| crystal | space group | system | method | (+1/-1) charge transition level above the VBM [eV] | (+1/-1) charge transition level below the CBM [eV] |
|---|---|---|---|---|---|
| monoclinic Zn2P2S6 | C2/m | hydrogen interstitial defect | HSE06 | 1.72 | 1.46 |